Simulation summary

LaRhGe2 (Cmcm); DFT (r2SCAN); cell volume: 330.9 Å³; number of formula units Z: 4
CsCl-type NpAs; MACE-MPA-0 (machine-learned potential); cell volume: 42.83 Å³; number of atoms in the cell: 2
Pd2Te (P6_3/mmc, hexagonal); hybrid DFT (HSE06); cell volume: 115.6 Å³; number of atoms in the cell: 6; volume per atom: 19.26 Å³
In6Se3S2 (R-3m, rhombohedral); r²SCAN+rVV10; cell volume (hexagonal axes): 829.6 Å³; number of formula units Z: 3
YAP (AlYO3); DFT (r2SCAN); cell volume: 203.3 Å³; number of atoms in the cell: 20
Ta4C3Si (Pmm2, orthorhombic); DFT (r2SCAN); cell volume: 103.6 Å³; number of formula units Z: 1
Zn4TeSe3 (P-43m); PET-OMAD-S (machine-learned potential); cell volume (8 atoms): 189.9 Å³
W2Mo2TiHfO18 (I4mm, tetragonal); DFT (r2SCAN) (remark: doubtful: the cells may be in different spin or electronic states, so their differences needn't come from the stated change); cell volume: 700.7 Å³; number of atoms in the cell: 48
Au3AgO2 (R-3m, rhombohedral); PBE+U+D3(BJ); cell volume (hexagonal axes): 319.0 Å³; number of atoms in the cell: 18
TiAl4O8 (C2/m, monoclinic); hybrid DFT (HSE06); cell volume (26 atoms): 263.4 Å³; volume per atom: 10.13 Å³
Al7Ga2 (P4/mmm, tetragonal); DFT (r2SCAN); cell volume (9 atoms): 148.0 Å³
layered perovskite Ta2SrLi2O7 (I4/mmm, tetragonal); r²SCAN+rVV10; cell volume: 279.4 Å³; number of atoms in the cell: 24; volume per atom: 11.64 Å³
Al4PtSi (P4/mmm, tetragonal); mBEEF; cell volume (Z = 1): 102.7 Å³; volume per atom: 17.12 Å³
zircon-type LuVO4 (I41/amd); r²SCAN+rVV10; cell volume: 303.1 Å³; number of formula units Z: 4
ZnSiCl6 (R-3, rhombohedral); DFT (r2SCAN); cell volume (hexagonal axes): 491.7 Å³; number of atoms in the cell: 24
K2TeO4 (I4/mmm, tetragonal); r²SCAN+rVV10; cell volume: 205.4 Å³; number of formula units Z: 2; volume per atom: 14.67 Å³
Ge11Si (Cm, monoclinic); PET-OMat-S (machine-learned potential); cell volume (24 atoms): 566.5 Å³
InGaSeTe (Fmmm); DFT (PBE); cell volume: 933.2 Å³; number of atoms in the cell: 32; volume per atom: 29.16 Å³
Eu4SSe2Te (Cmmm); DFT (PBEsol); cell volume (16 atoms): 435.2 Å³
L12 Al3Zr (Pm-3m, cubic); DFT (r2SCAN); cell volume: 68.08 Å³; number of formula units Z: 1
RuAuF7 (P-1, triclinic); r²SCAN+rVV10; cell volume (18 atoms): 247.7 Å³; volume per atom: 13.76 Å³
PbCl2 (Fm-3m, cubic); DFT (PBEsol); cell volume (12 atoms): 331.8 Å³
cubic HfSrO3 (Pm-3m, cubic); DFT (PBE); cell volume (5 atoms): 70.88 Å³
AlFe3C (R-3m, rhombohedral); DFT (r2SCAN); cell volume (hexagonal axes, Z = 3): 166.5 Å³
NiCoRu2Si8 (Cm, monoclinic); PET-OMat-S (machine-learned potential); cell volume (24 atoms): 333.2 Å³; volume per atom: 13.88 Å³
Sr (Fm-3m); r²SCAN+rVV10; cell volume (4 atoms): 224.7 Å³; volume per atom: 56.18 Å³
CdCu2 Laves phase (P6_3/mmc, hexagonal); DFT (r2SCAN); cell volume: 171.5 Å³; number of formula units Z: 4; volume per atom: 14.29 Å³
Li5Cl4Br (I4/mmm); r²SCAN+rVV10; cell volume: 343.9 Å³; number of formula units Z: 2
Bi2Pd (P31m, trigonal); DFT (PBE); cell volume: 243.2 Å³; number of formula units Z: 3; volume per atom: 27.02 Å³
B20 CoGe (P213); RPBE; cell volume: 102.0 Å³; number of formula units Z: 4
NiZr2S4 (Cm, monoclinic); SevenNet-0 (machine-learned potential); cell volume (Z = 2): 273.8 Å³
CaMg2AsBi (P3m1, trigonal); DFT (PBE); cell volume (Z = 1): 135.6 Å³; volume per atom: 27.12 Å³